Computed values

We ran PBEsol+DMFT on MoPt3 (space group Pm-3m) and found that its electronic heat capacity coefficient γ is 25.368 mJ/(mol K²). When Fe6Ga3Al2V (space group Immm) is calculated with PBEsol+DMFT, the electronic heat capacity coefficient γ is 56.95 mJ/(mol K²).